Simulation summary

* Zn2Fe2Ta2O9 (C2): PBE+U volume of the unit cell 696.0 Å³, number of atoms in the cell 60
* PbSi<sub>5</sub>Ge<sub>6</sub> (Cm): GGA-PBEsol volume of the unit cell 546.8 Å³, number of atoms in the cell 24, volume per atom 22.78 Å³
* rock salt indium mononitride (Fm-3m): DFT-LDA volume of the unit cell (8 atoms) 100.0 Å³, volume per atom 12.50 Å³
* Tc<sub>2</sub>K<sub>3</sub>O<sub>4</sub>F<sub>3</sub> (I4/mmm): r²SCAN volume of the unit cell 332.6 Å³, number of formula units Z 2, volume per atom 13.86 Å³
* Co3Al2 (P4/mmm): r²SCAN volume of the unit cell 113.3 Å³, number of atoms in the cell 10
* Ta2RhAl3 (P63/mmc): GGA-PBEsol volume of the unit cell (12 atoms) 180.8 Å³
* Al<sub>3</sub>CuZr<sub>3</sub>Ge<sub>2</sub> (P-62m): r²SCAN volume of the unit cell (Z = 1) 153.3 Å³
* ZrGe2O6 (P-31m): HSE volume of the unit cell 93.51 Å³, number of atoms in the cell 9
* GaMg<sub>7</sub> (P-6m2): BEEF-vdW volume of the unit cell 175.7 Å³, number of atoms in the cell 8
* rock salt strontium monosulfide: HSE volume of the unit cell 219.5 Å³, number of atoms in the cell 8
* PdCs<sub>2</sub>F<sub>3</sub>I (Amm2): HSE volume of the unit cell (14 atoms) 388.6 Å³, volume per atom 27.76 Å³
* CdMgSSe (Pmc2<sub>1</sub>): r²SCAN volume of the unit cell 205.7 Å³, number of formula units Z 2
* CuBa<sub>10</sub>B<sub>5</sub>N<sub>12</sub> (C2/m): r²SCAN volume of the unit cell 2229 Å³, number of atoms in the cell 112
* 1T-vanadium(IV) sulfide: r2SCAN+rVV10 volume of the unit cell 52.80 Å³, number of atoms in the cell 3
* FeNa<sub>2</sub>H<sub>2</sub>F<sub>8</sub> (C2/m): r2SCAN+U volume of the unit cell (26 atoms) 282.4 Å³
* AgYS<sub>2</sub> (I4<sub>1</sub>/amd): HSE volume of the unit cell 355.4 Å³, number of atoms in the cell 16